With DFT (PBEsol), we obtain for LaO8V2Y (No. 82) (-1% (100) biaxial strain) a static relative permittivity of 18.

With r2SCAN meta-GGA, we obtain for 24R-silicon carbide a highest polar LO phonon frequency of 978 cm-1. In the lab, SiC (3C, F-43m) shows a zone-centre LO phonon of 972.9 cm⁻¹ (strain-free, Raman scattering).

With r2SCAN meta-GGA, we obtain for La2AgAuSi2 (P-6m2) a resistivity–mean free path product along the worst axis of 179 ×10⁻¹⁶ Ω m².

With DFT (PBEsol), we obtain for NaCdPO4 (I-4) (-1.5% biaxial strain in the (100) plane) (remark: without LO-TO splitting) a highest phonon wavenumber at q = 0 (without LO–TO splitting) of 1002 cm-1.